Simulation summary

With PET-OMat-S+D3(BJ) (machine-learned potential), we obtain for AgHg2InTe4 in I-42m a lowest optical-branch frequency at the BZ center (negative for an imaginary mode) of 21.38 1/cm. With DFT-r2SCAN, we obtain for NiRh5Zn2B2 in P4/mbm an average Bader volume of Ni of 10.6 Å3, an average Bader volume of Rh of 15.1 Å3, an average Bader volume of Zn of 11.0 Å3 and an average Bader volume of B of 6.4 Å3. Calculations on Cd2Ga2Sn3 in P1 with DFT-PBEsol yield a DOS near EF (about ±0.4 eV) of 0.437 states/eV per atom and an energy per atom referenced to the P-1-ordered phase with 50% unlike pairs of 2.378 meV/atom. With a photovoltaic cell's simulation (drift-diffusion, with HSE06's gap and AMSET on r2SCAN's bands), we obtain for CsLaCdTe3 in Cmcm a η_cell under lamp irradiation of 6.19 %, a FF under lamp light of 82 %, a short-circuit responsivity under the lamp spectrum of 61 mA/W and a Voc (lamp illumination) of 1.24 V. Calculations on a (312)-oriented surface of Cd4ZnTe5 in I-4 with band alignment in G0W0 (on r2SCAN's bands) yield a surface G₀W₀ ionization energy (IE) of the lowest-energy facet of 6.29 eV and a surface G0W0 electron affinity of 4.39 eV. Calculations on La4O4Se3 in Amm2 with DFT-r2SCAN yield a CBM effective mass of 0.30 m_0. Calculations on Ag3Hg2In3Te8 in P-4 with DFT-PBEsol yield a lowest optical-branch frequency at the BZ center (negative for an imaginary mode) of 21.41 1/cm. Calculations on Cr3B7O13I in F-43c with r2SCAN+U yield a B/G of 1.53, a longitudinal elastic wave velocity (vl) of 8.66 km s⁻¹, a shear sound velocity of 5.12 km s⁻¹, an average speed of sound of 5.67 km s⁻¹, a Debye temp. of 798 K and a theoretical minimum κL of 2.4 W/mK. Calculations on Ca4Zn2Ni3Ru in Cm with PET-OMat-S (machine-learned potential) yield a mean atomic volume of 20 Å³ per atom. With r2SCAN+U+rVV10, we obtain for TlBiCo2Cl8 in R-3 a ΔEf of -1.1 eV/atom. With DFT-r2SCAN, we obtain for Hf8In in I4/mmm a plasma energy ħω_p of 2.76 eV, a Fermi-surface rms average of vF of 2.73 ×10⁵ m/s, an electrical resistivity times electron MFP of 19.0 ×10⁻¹⁶ Ω m², a smallest intraband plasma frequency of 2.74 eV, a maximum Drude plasma frequency of 2.80 eV and a product of bulk resistivity and mean free path (ρ0λ) along the optimal axis of 18.6 ×10⁻¹⁶ Ω m². Calculations on KUCl5 in C2/c with r2SCAN+U shifted to the HSE06 gap yield a principal refractive index at 589 nm (axis inclined 10° to c) of 1.64, a real part of the refractive index for E ∥ b at 589 nm of 1.69 and an index of refraction at 589 nm approximately perpendicular to the bc-plane of 1.70. Calculations on La2Fe2Ge2N in C2/m with DFT-r2SCAN yield a mean atomic volume of 19 Å³ per atom. Calculations on Ag2CuNpO6 in C2/m with r2SCAN+U yield a mean atomic volume of 13 Å³ per atom. With r2SCAN+rVV10, we obtain for Cu2HgSnTe2S2 in Fmm2 a n(Cu 3d) per atom summed over filled states of 9.8, a centroid of the occupied Cu 3d PDOS (EF = 0) of -2.26 eV, a n(Hg 5d) per atom summed over filled states of 10, a centroid of the occupied Hg 5d PDOS (EF = 0) of -7.42 eV, a n(Sn 5s) per atom summed over filled states of 1.4 and a centroid of the occupied Sn 5s PDOS (EF = 0) of -8.62 eV. Calculations on NiSnTe in Pmn2_1 with DFT-HSE06 yield a calculated energy gap of 0.0 eV. With DFT-r2SCAN, we obtain for Ba(OH)Br in P63mc an effective mass of conduction electrons within the a–b plane of 0.39 m_0 and an electron effective mass along the c axis of 0.40 m_0. Calculations on nickel(II) dicyanamide in P4_2/mnm with DFT-r2SCAN yield a magnetization of 0.14 T. With DFT-PBEsol, we obtain for Ag3CuAl4Te8 in P-4 a mean atomic volume of 29 Å³ per atom. With DFT-r2SCAN, we obtain for TmMg3Au2 in Pmc2_1 a ratio of the second-largest to the largest principal plasma energy of 0.85, a solar-weighted absorptance of a planar surface of 28 %, a visible light transmittance of a film 10 nm thick of 24 %, a −Re(ε)/Im(ε) at a wavelength of 633 nm of 0.72, a reflectance (633 nm) of 69 % and a ΔR between polarizations at 633 nm of 10 points. With r2SCAN with HSE06 band edges, we obtain for a PtTc/a-HfO2 stack (remark: a learned potential made the glass; doubtful) a barrier height ΦBp of 3.27 eV. Calculations on MgCd2Zn2O5 in R3m ((10-10) in-plane biaxial strain of -1%) with r2SCAN+rVV10 yield a calculated energy gap of 0.6 eV. Calculations on LiSH·H2O in C2/m with r2SCAN+rVV10 yield an unsigned quadrupole coupling constant (QCC) of O of 7.11 MHz, a highest-frequency O NQR line of 1.91 MHz, a Vzz(S) of 16.0 ×10²¹ V/m², an electric field gradient asymmetry η at the sulfur nucleus of 0.06, an unsigned quadrupole coupling constant (QCC) of S of 26.9 MHz and a highest-frequency S NQR line of 13.5 MHz. With DFT-r2SCAN, we obtain for VRu5Ga4 in P4/mmm (remark: metallic, and in good metals electrons carry most of the heat) a B/G of 2.14, a longitudinal elastic wave velocity (vl) of 6.11 km s⁻¹, a shear sound velocity of 3.28 km s⁻¹, an average speed of sound of 3.66 km s⁻¹, a Debye temp. of 458 K and a theoretical minimum κL of 1.2 W/mK.